Within r2SCAN, orthorhombic CrB4 in Pnnm is found to have a plasma energy (a) of 2.8 eV, a plasma energy (b) of 2.2 eV and a plasma energy (c) of 1.2 eV.
orthorhombic TmPt2Si in Pnma was studied in r2SCAN, where its plasma energy equals 3.0 eV, its root mean square Fermi speed equals 0.41 ×10⁶ m/s, its states of both spins at Fermi level equals 0.35 per eV per atom, its electron phonon coupling lambda equals 0.42, its transport electron phonon coupling equals 0.43 and its phonon energy below which half of the transport coupling lies equals 10 meV.
Within r2SCAN, orthorhombic LiBaGe2 in Pnma is found to have a plasma energy (a) of 3.6 eV, a plasma energy (b) of 3.4 eV and a plasma energy (c) of 0.85 eV.
Within r2SCAN, rhombohedral Sc8C3N in R-3m is found to have a plasma energy of 2.3 eV, a root mean square Fermi speed of 0.30 ×10⁶ m/s, a states of both spins at Fermi level of 0.38 per eV per atom, an electron phonon coupling lambda of 0.14, a transport electron phonon coupling of 0.16 and a phonon energy below which half of the transport coupling lies of 31 meV.
Within PBEsol + SOC, hexagonal Sc2AsTe in P63/mmc is found to have a plasma energy (a) of 4.0 eV and a plasma energy (c) of 1.2 eV.
La2MgGa7 in P-4m2 was studied in r2SCAN, where its plasma energy equals 4.3 eV, its root mean square Fermi speed equals 0.52 ×10⁶ m/s, its coupling weighted logarithmic mean phonon energy equals 11 meV, its coupling weighted root mean square phonon energy equals 14 meV, its lambda times mean square phonon energy equals 150 meV² and its phonon energy below which half of lambda lies equals 11 meV.
ThRh2B2C in I4/mmm was studied in r2SCAN, where its plasma energy equals 4.4 eV, its root mean square Fermi speed equals 0.73 ×10⁶ m/s, its states of both spins at Fermi level equals 0.18 per eV per atom, its electron phonon coupling lambda equals 0.26, its transport electron phonon coupling equals 0.26 and its phonon energy below which half of the transport coupling lies equals 20 meV.
Within r2SCAN, hexagonal Hf in P63/mmc is found to have a plasma energy of 4.4 eV, a root mean square Fermi speed of 0.41 ×10⁶ m/s, a coupling weighted logarithmic mean phonon energy of 10 meV, a coupling weighted root mean square phonon energy of 11 meV, a lambda times mean square phonon energy of 100 meV² and a phonon energy below which half of lambda lies of 12 meV.
orthorhombic V2P in Pnma was studied in r2SCAN, where its plasma energy equals 3.7 eV, its root mean square Fermi speed equals 0.32 ×10⁶ m/s, its states of both spins at Fermi level equals 0.64 per eV per atom, its electron phonon coupling lambda equals 0.57, its transport electron phonon coupling equals 0.60 and its phonon energy below which half of the transport coupling lies equals 23 meV.
tetragonal BaAl4 in I4/mmm was studied in r2SCAN, where its plasma energy equals 3.9 eV, its root mean square Fermi speed equals 0.77 ×10⁶ m/s, its coupling weighted logarithmic mean phonon energy equals 16 meV, its coupling weighted root mean square phonon energy equals 22 meV, its lambda times mean square phonon energy equals 160 meV² and its phonon energy below which half of lambda lies equals 15 meV.
β-LiSn in I41/amd was studied in PBEsol + SOC, where its plasma energy equals 4.7 eV, its root mean square Fermi speed equals 0.86 ×10⁶ m/s, its states of both spins at Fermi level equals 0.23 per eV per atom, its electron phonon coupling lambda equals 0.41, its transport electron phonon coupling equals 0.40 and its phonon energy below which half of the transport coupling lies equals 9.2 meV.
L12 LaTl3 in Pm-3m was studied in r2SCAN, where its plasma energy equals 5.7 eV, its root mean square Fermi speed equals 0.80 ×10⁶ m/s, its coupling weighted logarithmic mean phonon energy equals 7.0 meV, its coupling weighted root mean square phonon energy equals 8.3 meV, its lambda times mean square phonon energy equals 41 meV² and its phonon energy below which half of lambda lies equals 6.9 meV.
tetragonal SrAuSi3 in I4mm was studied in PBEsol + SOC, where its plasma energy (a) equals 5.8 eV and its plasma energy (c) equals 2.7 eV.
Within r2SCAN, hexagonal NdCuSi in P63/mmc is found to have a plasma energy of 2.9 eV, a root mean square Fermi speed of 0.39 ×10⁶ m/s, a coupling weighted logarithmic mean phonon energy of 15 meV, a coupling weighted root mean square phonon energy of 20 meV, a lambda times mean square phonon energy of 130 meV² and a phonon energy below which half of lambda lies of 15 meV.
Within r2SCAN, cubic Li3Hg in Fm-3m is found to have a plasma energy of 6.8 eV, a root mean square Fermi speed of 0.88 ×10⁶ m/s, a states of both spins at Fermi level of 0.39 per eV per atom, an electron phonon coupling lambda of 0.82, a transport electron phonon coupling of 0.85 and a phonon energy below which half of the transport coupling lies of 5.2 meV.
tetragonal HfGeTe in P4/nmm was studied in r2SCAN, where its plasma energy (a) equals 4.4 eV and its plasma energy (c) equals 1.0 eV.
Within r2SCAN, tetragonal NbPd6Zn in P4/mmm is found to have a plasma energy of 3.4 eV, a root mean square Fermi speed of 0.42 ×10⁶ m/s, a states of both spins at Fermi level of 0.39 per eV per atom, an electron phonon coupling lambda of 0.20, a transport electron phonon coupling of 0.20 and a phonon energy below which half of the transport coupling lies of 15 meV.
Within r2SCAN, hexagonal YRh3B2 in P6/mmm is found to have a plasma energy (a) of 2.9 eV and a plasma energy (c) of 7.4 eV.
Within r2SCAN, A15 Nb3Si is found to have a plasma energy of 4.1 eV, a root mean square Fermi speed of 0.30 ×10⁶ m/s, a states of both spins at Fermi level of 1.16 per eV per atom, an electron phonon coupling lambda of 1.69, a transport electron phonon coupling of 1.66 and a phonon energy below which half of the transport coupling lies of 17 meV.
orthorhombic Lu3BC3 in Cmcm was studied in r2SCAN, where its plasma energy equals 2.1 eV, its root mean square Fermi speed equals 0.46 ×10⁶ m/s, its coupling weighted logarithmic mean phonon energy equals 32 meV, its coupling weighted root mean square phonon energy equals 46 meV, its lambda times mean square phonon energy equals 430 meV² and its phonon energy below which half of lambda lies equals 40 meV.
Within PBEsol + SOC, anti-CdI2-type Ta2C is found to have a plasma energy of 2.5 eV, a root mean square Fermi speed of 0.40 ×10⁶ m/s, a states of both spins at Fermi level of 0.21 per eV per atom, an electron phonon coupling lambda of 0.16, a transport electron phonon coupling of 0.17 and a phonon energy below which half of the transport coupling lies of 19 meV.
CsCl-type MgRh in Pm-3m was studied in r2SCAN, where its plasma energy equals 7.2 eV, its root mean square Fermi speed equals 0.81 ×10⁶ m/s, its coupling weighted logarithmic mean phonon energy equals 15 meV, its coupling weighted root mean square phonon energy equals 18 meV, its lambda times mean square phonon energy equals 63 meV² and its phonon energy below which half of lambda lies equals 14 meV.
HfRuPtZn in F-43m was studied in r2SCAN, where its plasma energy equals 2.5 eV, its root mean square Fermi speed equals 0.69 ×10⁶ m/s, its states of both spins at Fermi level equals 0.08 per eV per atom, its electron phonon coupling lambda equals 0.05, its transport electron phonon coupling equals 0.05 and its phonon energy below which half of the transport coupling lies equals 15 meV.
Within PBEsol + SOC, tetragonal YIrSi3 in I4mm is found to have a plasma energy (a) of 3.9 eV and a plasma energy (c) of 3.9 eV.
Within r2SCAN, tetragonal BaMg4In8 in I4/mmm is found to have a plasma energy of 5.9 eV, a root mean square Fermi speed of 0.95 ×10⁶ m/s, a coupling weighted logarithmic mean phonon energy of 8.1 meV, a coupling weighted root mean square phonon energy of 11 meV, a lambda times mean square phonon energy of 74 meV² and a phonon energy below which half of lambda lies of 7.4 meV.
Within r2SCAN, NiIrZn2 in P4/mmm is found to have a plasma energy of 5.6 eV, a root mean square Fermi speed of 0.73 ×10⁶ m/s, a coupling weighted logarithmic mean phonon energy of 13 meV, a coupling weighted root mean square phonon energy of 16 meV, a lambda times mean square phonon energy of 30 meV² and a phonon energy below which half of lambda lies of 13 meV.
Within r2SCAN, Zr2Pd3Cu in P4mm is found to have a plasma energy of 4.0 eV, a root mean square Fermi speed of 0.59 ×10⁶ m/s, a coupling weighted logarithmic mean phonon energy of 13 meV, a coupling weighted root mean square phonon energy of 16 meV, a lambda times mean square phonon energy of 41 meV² and a phonon energy below which half of lambda lies of 13 meV.
tetragonal Ta3W in P4/mmm was studied in r2SCAN, where its plasma energy equals 8.2 eV, its root mean square Fermi speed equals 0.67 ×10⁶ m/s, its states of both spins at Fermi level equals 0.99 per eV per atom, its electron phonon coupling lambda equals 0.70, its transport electron phonon coupling equals 0.66 and its phonon energy below which half of the transport coupling lies equals 15 meV.
cubic MgTaRuRh in F-43m was studied in r2SCAN, where its plasma energy equals 1.7 eV, its root mean square Fermi speed equals 0.46 ×10⁶ m/s, its states of both spins at Fermi level equals 0.08 per eV per atom, its electron phonon coupling lambda equals 0.04, its transport electron phonon coupling equals 0.04 and its phonon energy below which half of the transport coupling lies equals 20 meV.
Within r2SCAN, hexagonal Y3PdZn3Si2 in P-62m is found to have a plasma energy of 2.9 eV, a root mean square Fermi speed of 0.35 ×10⁶ m/s, a states of both spins at Fermi level of 0.48 per eV per atom, an electron phonon coupling lambda of 0.43, a transport electron phonon coupling of 0.50 and a phonon energy below which half of the transport coupling lies of 15 meV.
Within r2SCAN, hexagonal Sc3Si5 in P-62m is found to have a plasma energy of 3.5 eV, a root mean square Fermi speed of 0.42 ×10⁶ m/s, a states of both spins at Fermi level of 0.43 per eV per atom, an electron phonon coupling lambda of 0.51, a transport electron phonon coupling of 0.50 and a phonon energy below which half of the transport coupling lies of 24 meV.
Within r2SCAN, L12 LaPb3 in Pm-3m is found to have a plasma energy of 6.6 eV, a root mean square Fermi speed of 0.86 ×10⁶ m/s, a states of both spins at Fermi level of 0.68 per eV per atom, an electron phonon coupling lambda of 0.88, a transport electron phonon coupling of 0.89 and a phonon energy below which half of the transport coupling lies of 6.7 meV.